[r2SCAN shifted to the HSE06 gap] monoclinic Cs3BiF7 (space group No. 8): optical absorption coefficient for vertical transitions at a wavelength of 589 nm = 0.00 per μm
[r2SCAN shifted to the HSE06 gap] pyrite-type ZnSe2 (space group Pa-3): optical absorption coefficient for vertical transitions at a wavelength of 589 nm = 0.33 per μm, ideal solar cell efficiency for a 0.5 μm thick absorber with direct absorption only = 14.8 %
[r2SCAN shifted to the HSE06 gap] rock-salt scandium nitride: optical absorption coefficient for vertical transitions at a wavelength of 589 nm = 10 per μm, ideal solar cell efficiency for a 0.5 μm thick absorber with direct absorption only = 7.9 %
[r2SCAN shifted to the HSE06 gap] cubic LiVCoGa (space group No. 216): optical absorption coefficient for vertical transitions at a wavelength of 589 nm = 120 per μm, ideal solar cell efficiency for a 0.5 μm thick absorber with direct absorption only = 32.8 %
[r2SCAN shifted to the HSE06 gap] cubic SrSnB12 (space group No. 225): optical absorption coefficient for vertical transitions at a wavelength of 589 nm = 0.024 per μm, ideal solar cell efficiency for a 0.5 μm thick absorber with direct absorption only = 3.3 %
[r2SCAN+rVV10 shifted to the HSE06 gap] triclinic C13H5Cl4N2S (space group No. 2): optical absorption coefficient for vertical transitions at a wavelength of 589 nm = 0.021 per μm